DFT results

compound; symmetry; theory; result
Sr2KAsCl2; P-6m2, #187; PBE+D2; "unit cell volume 191.2 Å³; number of formula units Z 1"
Sn3AgBa; I4mm, #107; r²SCAN; "cell volume V (10 atoms) 290.4 Å³; volume per atom 29.04 Å³"
GaInAg4O8; I-4, #82; GGA-PBEsol; unit-cell volume (28 atoms) 323.3 Å³
CdGe2As2Cl2; P-3m1; r2SCANh; cell volume (Z = 1) 181.9 Å³
AlNi6Hf; P4/mmm, #123; r²SCAN; unit cell volume (8 atoms) 94.03 Å³
Ti4Sr3RaO12; P4/mmm, #123; r2SCANh; "unit cell volume 243.2 Å³; number of formula units Z 1"
In2AlCo4Ge; Pmmm, #47; PET-OMat-S (machine-learned potential); "conventional cell volume 110.1 Å³; number of atoms in the cell 8; volume per atom 13.76 Å³"
La4Ag2MgGa; R-3m; r²SCAN; unit-cell volume (hexagonal axes, 24 atoms) 684.8 Å³
MoTaCSe2; P3m1, #156; rVV10; "conventional cell volume 86.74 Å³; number of atoms in the cell 5; volume per atom 17.35 Å³"
RhBiF6; R-3, #148; HSE; unit-cell volume (hexagonal axes, 24 atoms) 389.4 Å³
CuI (copper(I) iodide); Cmcm, #63; r2SCAN+rVV10; volume of the unit cell (8 atoms) 218.3 Å³
Al5GaN3P3; P3m1, #156; GGA-PBEsol; cell volume V (Z = 1) 179.0 Å³
LaScO3; R-3; PET-MAD-S 1.6 (machine-learned potential); unit cell volume (hexagonal axes, 30 atoms) 428.9 Å³
Sr2SnSe3; P-3m1; MS0; volume of the unit cell (Z = 1) 181.1 Å³
Al3WHf2; R-3m, #166; r2SCAN+SOC; "unit cell volume (hexagonal axes) 313.1 Å³; number of formula units Z 3; volume per atom 17.40 Å³"
face-centered cubic gold; -; GGA-PBEsol; "unit cell volume 69.03 Å³; number of atoms in the cell 4"